{"formula": "AlGaN2(010)/Ta(100)", "xc": "r2SCAN+rVV10", "remark": "this method missed its lab check", "film's out-of-plane static permittivity": 8.76}